Computed values

compound	space group	functional	result
SbTeSe₄	P1̄, triclinic	r2SCAN+rVV10	unit cell volume (12 atoms) 388.7 Å³
GaTaO4	Pmc21	SevenNet-0 (machine-learned potential)	unit cell volume 150.3 Å³; number of formula units Z 2; volume per atom 12.53 Å³
TaI₄	C2/m, monoclinic	HSE06+D3	unit cell volume (Z = 4) 672.6 Å³
Pt₈Ti	I4/mmm, tetragonal	r2SCAN+SOC	unit cell volume (18 atoms) 272.5 Å³; volume per atom 15.14 Å³
Re₃InN₆	P6₃22, hexagonal	r²SCAN	unit cell volume (20 atoms) 236.8 Å³
B2PN	Pmc21	SevenNet-l3i5 (machine-learned potential)	unit cell volume (Z = 2) 66.93 Å³
VAgRb₂Te₄	Fddd, orthorhombic	r²SCAN	unit cell volume 2394 Å³; number of formula units Z 8
SnInAu	R3̄m, rhombohedral	r²SCAN	unit cell volume (hexagonal axes, Z = 6) 439.2 Å³
ordered Ge₂.₅Si₀.₅C	Pm, monoclinic	PET-OMat-S (machine-learned potential)	unit cell volume (8 atoms) 140.7 Å³
Zr2SiTeSe	P4/nmm	r²SCAN	unit cell volume 215.4 Å³; number of formula units Z 2
CuZn2AlTe4	C2	PBEsol	unit cell volume (16 atoms) 437.3 Å³
Cd₅MgTe₆	C222, orthorhombic	HSE06	unit cell volume 841.6 Å³; number of atoms in the cell 24